DFT (PBEsol) run on VW2NbSi4 in Pmm2 (remark: doubtful: it relaxed to a cell whose proportions differ from the given one's by over 8%) finished: conventional cell volume = 115.6 Å³, number of atoms in the cell = 8
MACE-MPA-0 (machine-learned potential) run on SrAgVTe3 in P21/m finished: volume of the conventional unit cell = 339.7 Å³, number of formula units Z = 2
r2SCAN meta-GGA run on LaIr2Al2 in P4/nmm finished: unit cell volume = 188.9 Å³, number of atoms in the cell = 10
HSE06 hybrid DFT run on Li2BaSiTe4 in I-42m finished: cell volume V = 506.1 Å³, number of formula units Z = 2
r²SCAN+U run on NaFeAs2O7 in C2 finished: unit cell volume (22 atoms) = 270.2 Å³
r2SCAN meta-GGA run on La4AgSnO in Cmcm finished: conventional cell volume (Z = 4) = 812.0 Å³
r2SCAN meta-GGA run on zinc-blende manganese selenide in F-43m (remark: not the ground state) finished: unit cell volume (8 atoms) = 208.0 Å³
PET-OMat-S (machine-learned potential) run on antifluorite sodium selenide finished: unit-cell volume (Z = 4) = 322.2 Å³